GGA-PBEsol predicts that CoIrAl2 (space group P4/mmm) has a cell volume (4 atoms) of 49.88 Å³.
PET-OMat-S (machine-learned potential) predicts that BaSn2 (space group P-3m1) has a unit cell volume (3 atoms) of 110.0 Å³.
PET-OMat-S (machine-learned potential) gives TiAlAg2 (space group Cmcm) a cell volume (Z = 4) of 270.8 Å³.
GGA-PBEsol predicts that BaLuO6I (space group P312) has a volume of the conventional unit cell of 147.0 Å³, a number of atoms in the cell of 9 and a volume per atom of 16.33 Å³.